ZrSi2 [C2/c], In on the Si site (InSi) (next to 4 Si and 4 Zr), 1 out of 20
functional: r2SCAN
electronic density of states near the Fermi level (within about 0.4 eV): 0.206 states/eV per atom

Ta3W3C2N4 [P3m1]
functional: HSE12s
electronic density of states near the Fermi level (within about 0.4 eV): 0.136 states/eV per atom

CrB-type VB [Cmcm]
functional: LAK
electronic density of states near the Fermi level (within about 0.4 eV): 0.298 states/eV per atom

Ti3WZn2 [P4/mmm]
functional: r2SCAN
electronic density of states near the Fermi level (within about 0.4 eV): 0.829 states/eV per atom